Calculated properties

formula, symmetry, system, method, remark, result
CeFeSi, #129, +0.75% isotropic strain within the (001) plane, PBEsol, -, net spin moment 0.1 μ_B/atom
Cs₃TeO₃F₃, #146, -, r2SCAN+D4, -, average electron effective mass 0.66 m_0
BaCu2GeS4, I-42m, -, r2SCAN shifted to the HSE06 gap, -, calculated energy difference ΔE (absorption onset minus band gap) 0.72 eV; absorption threshold for vertical transitions at α = 10 μm⁻¹ 3.00 eV; direct optical absorption coefficient α at λ = 589 nm 0.0062 per μm; ideal solar cell efficiency for a 0.5 μm thick absorber with direct absorption only 7.2 %
Cu8Ge, I4/mmm, -, r2SCAN, -, net spin moment 0.0 μ_B/atom
BaCaBiSbO6, R3, -, r2SCAN+D3(BJ), without LO-TO splitting, top zone-centre optical mode 680 cm^-1
Au2Cu2Sn3Bi, P3m1, -, AM05, -, electronic DOS in a window of about ±0.4 eV centered on the Fermi energy 0.410 states/eV per atom
Y₂TeSe₂, #71, "Se-on-Te antisite defect, at the chemical potential limit most favorable to the defect", r2SCAN+rVV10 with HSE06 band edges, -, defect formation energy at the valence band maximum (q = +1) 0.16 eV; defect formation energy at the valence band maximum (q = 0) 0.20 eV
rhombohedral double perovskite Ba₂BiSbO₆ (101̄1)/chalcopyrite MgGeP₂ (100) interface, -, -, r2SCAN+rVV10 with HSE06 band edges, -, E_v(Ba₂BiSbO₆) - E_v(MgGeP₂) -0.47 eV